Simulation summary

Calculations on TaMn6Ir6 (Cmmm) with r²SCAN yield a conventional cell volume (Z = 4) of 740.0 Å³.
Calculations on triclinic Co2PdPtNi5 (P1) with EAM (force field) yield a conventional cell volume (9 atoms) of 105.3 Å³.
Calculations on tetragonal BaCuBr4 (I-4m2) with r2SCAN+rVV10 yield a conventional cell volume of 431.5 Å³, a number of atoms in the cell of 12 and a volume per atom of 35.96 Å³.
Calculations on YSc2N3 (I4/mmm) with CHGNet 0.3.0 (machine-learned potential) yield a conventional cell volume of 153.5 Å³ and a number of formula units Z of 2.